Computed values

Within r²SCAN+rVV10, Pt(001)/C(0001) (graphite type) (remark: this method failed its lab check) is found to have an ideal work of separation of 0.58 J/m2, an interfacial work of adhesion (bounded above by 2γ of the metal) of 0.58 J/m2 and a Young's contact angle of 140 degrees. When Pt on C (graphite) is measured, the work of adhesion is 2.19 J/m² (2073 K, liquid metal, carbon-free melt, non-equilibrium contact).
Within r²SCAN+rVV10, monoclinic As3Na3Sn (space group Cm) is found to have an As–As nearest-neighbor distance of 2.51 Å, a nearest-neighbour Sn–As distance of 2.63 Å and a nearest-neighbour Na–As distance of 2.94 Å.
Cs2UO4 (space group I4/mmm) was studied in DFT-r2SCAN, where its per-axis rms displacement of Cs atoms from equilibrium at 0 K equals 0.044 Å, its per-axis rms displacement of U atoms from equilibrium at 0 K equals 0.027 Å and its per-axis rms displacement of O atoms from equilibrium at 0 K equals 0.066 Å.
orthorhombic IrNb12Sn3 (space group Pmmm) was studied in DFT-r2SCAN, where its R(450 nm) equals 57 %, its R(550 nm) equals 61 %, its R(633 nm) equals 65 % and its R(650 nm) equals 65 %.
Within DD-r²SCANH, half-Heusler BiNdPd (remark: 4f levels left out) is found to have a smallest vertical gap relative to the band gap E_g, both from DD-r2SCANH of 0.39 eV.
the orthorhombic Cu2GeS2Te (100) surface (space group Cmc21) was studied in DFT-r2SCAN, where its surface energy per unit area equals 0.33 J/m2.
F on O's site in BaCO3 (space group Pmmn) (site 4e at 0.25 0.55 0.63) was studied in DD-RSH-CAM (remark: further charges may be stable), where its (+/-) CTL above the VBM equals 5.28 eV and its (+/-) CTL below the CBM equals 3.51 eV.
Within DFT-r2SCAN, orthorhombic AlO8RuSr4 (space group Cmmm) (remark: without LO-TO splitting) is found to have a highest phonon wavenumber at q = 0 (without LO–TO splitting) of 795 cm-1.
the monoclinic Bi4S5Se (11-2) surface (space group C2/m) (Bi2S2-terminated, with SeS beneath, from the bulk band edges) was studied in DFT-HSE06, where its surface ionization potential (IP) equals 5.38 eV.
the trigonal NiO6Pt2 (10-11) surface (space group P-31m) (O-terminated, with O and Pt beneath) was studied in DFT-r2SCAN, where its WF equals 6.58 eV.
Within r²SCAN+U+rVV10, monoclinic Ga2Mn3O8 (space group C2/m) is found to have an E_f of -1.97 eV/atom.
Within DFT-r2SCAN, tetragonal CuF6NaPd (space group P42nm) is found to have a magnetic moment per atom of 0.00 μ_B/atom.
Within HSE12s, tetragonal Ba2O4Ta (space group I4/mmm) (under uniaxial strain of +1.6% in the [001] direction, other dimensions fixed) is found to have a calculated band-gap energy of 0.00 eV.
Within DFT-HSE06, Ca3SnBr8 (space group R-3m) is found to have a calculated band-gap energy of 3.84 eV.
hexagonal AsNi2Te2 (space group P63/mmc) was studied in r²SCAN+rVV10, where its principal EFG component V_zz at the Ni site equals -0.50 ×10²¹ V/m², its EFG asymmetry parameter η at the Ni site equals 0.00, its size of the Ni NMR quadrupolar coupling C_Q equals 1.96 MHz, its highest-frequency Ni NQR line equals 0.982 MHz, its principal EFG component V_zz at the As site equals 11.9 ×10²¹ V/m² and its EFG asymmetry parameter η at the As site equals 0.00.
orthorhombic CaTiO3(010) on an orthorhombic PdS2(001) substrate was studied in r²SCAN+rVV10 with HSE06 band edges, where its valence band offset ΔE_v (positive if lower in PdS2) equals -1.73 eV and its conduction band offset ΔE_c (positive if lower in PdS2) equals 1.29 eV.
Within DFT-r2SCAN, trigonal HfLaO6Ta (space group P-31c) (at a temperature of 600 K) is found to have a median mean free path of heat-carrying phonons of 9.7 nm, a median heat-carrier speed of 2.4 km/s and a κ-weighted median phonon relaxation time of 3.8 ps.
Cl vacancy in RbZn(HSeO3)2Cl (space group P2/c) (in the growth that favours it most) was studied in r²SCAN with HSE06 band edges, where its formation energy for E_F in the middle of the band gap equals 1.62 eV.
triclinic N2OZr2 (space group P1) was studied in r²SCAN shifted to the HSE06 gap, where its 589 nm refractive index for polarization 48° off the c-axis equals 2.67, its refractive index n at 29° from [100] (λ = 589 nm) equals 2.68 and its refractive index n for 589 nm light polarised nearly perpendicular to (010) equals 2.70.
hexagonal AlAu2Y (space group P63/mmc) was studied in DFT-r2SCAN, where its imaginary dielectric function ε_2 (interband only) at 0.5 eV equals 32, its imaginary dielectric function ε_2 (interband only) at 0.75 eV equals 50, its imaginary dielectric function ε_2 (interband only) at 1 eV equals 44, its imaginary dielectric function ε_2 (interband only) at 1.25 eV equals 27, its imaginary dielectric function ε_2 (interband only) at 1.5 eV equals 13 and its imaginary dielectric function ε_2 (interband only) at 2 eV equals 11.
Within DFT-r2SCAN, RuCu2Zn8 (space group C2/m) is found to have a nearest-neighbour Cu–Zn distance of 2.56 Å, a Zn–Zn nearest-neighbor distance of 2.61 Å and a nearest-neighbour Ru–Zn distance of 2.64 Å.
Within r²SCAN + SOC, orthorhombic Bi2OSe2 (space group Cmc21) (remark: The undoped crystal's own electrons and holes change the coefficient by 10 μV/K or more up to 10¹⁸ per cm³ at 600 K and up to 10¹⁹ at 900 K, and the second set's often at heavier doping and lower temperature too. Those values, of which some even have their sign reversed, hang on the gap, and on giving electrons and holes the same relaxation time. r2SCAN usually makes a gap too narrow. HSE06 gives these bands a gap of 0.79 eV) is found to have a σ/τ (undoped, 300 K) of 1e-05 ×10¹⁸ per Ω m s, a σ/τ (undoped, 600 K) of 0.010 ×10¹⁸ per Ω m s and a σ/τ (undoped, 900 K) of 0.13 ×10¹⁸ per Ω m s.
orthorhombic B2MoNi (space group Pnma) was studied in Meep, on r²SCAN, where its dense-line contrast of the mask equals 96.4 % and its best focus (BF) difference between two pitches on the photomask equals 5.6 nm.
Within DFT (LDA), Ag on the Ni site in tetragonal HfNi2Si2 (space group I4/mmm) (sublattice concentration 1/10) is found to have a DOS within ~0.4 eV of E_F of 0.510 states/eV per atom.
Within r²SCAN+rVV10 and PBEsol+U, MnIn2Se2S2 (space group C2) (remark: signs depend on the cell's orientation) is found to have a piezoelectric strain coefficient d14 of 2.1 pC/N, a piezoelectric strain coefficient d16 of -8.5 pC/N, a piezoelectric strain coefficient d21 of -5.3 pC/N, a piezoelectric strain coefficient d22 of 0.0 pC/N, a piezoelectric strain coefficient d23 of 5.3 pC/N and a piezoelectric strain coefficient d25 of 2.4 pC/N.
Within DFT-r2SCAN, monoclinic Li2Se3Si (space group Cc) (remark: doubtful) is found to have an average electron effective mass of 1.24 m_0.
Li2CdGeBr6 (space group R3) was studied in DFT-HSE06, where its calculated minimum vertical gap between the valence and conduction bands equals 3.65 eV and its calculated E_g (with SOC) equals 3.36 eV.
the monoclinic Cl11CsHg5 (110) surface (space group C2/m) (terminated by Cl (out of HgCl), with Hg beneath, from the bulk band edges) was studied in r²SCAN+rVV10, where its surface ionization potential (IP) equals 7.78 eV.
rhombohedral NaP2Pa (space group R-3m) was studied in DFT-HSE06, where its calculated band-gap energy equals 1.93 eV.
Holes in BaSr4S5 (space group Immm) was studied in r²SCAN + SOC, where its thermopower at 600 K for a doping level of 1e+18 cm⁻³ equals 703 μV K⁻¹, its thermopower at 600 K for a doping level of 1e+19 cm⁻³ equals 506 μV K⁻¹, its thermopower at 600 K for a doping level of 1e+20 cm⁻³ equals 314 μV K⁻¹ and its thermopower at 600 K for a doping level of 1e+21 cm⁻³ equals 142 μV K⁻¹.
CuSe3O9 (space group Cc) was studied in DFT-r2SCAN, where its rate of change of the band gap with pressure equals 8.2 meV/GPa, its calculated dE_g/d ln V equals -0.12 eV, its calculated direct band gap deformation potential ∂E_g,dir/∂ln V equals -0.08 eV, its log-log slope of magnetic moment versus volume equals 0.02 and its B equals 14.1 GPa.
orthorhombic Mg5Y (space group Cmmm) (+3.6% [001]/[100] shear strain) was studied in PET-OMAD-S (machine-learned potential), where its lowest optical phonon frequency at Γ (imaginary shown as negative) equals 134.4 cm-1.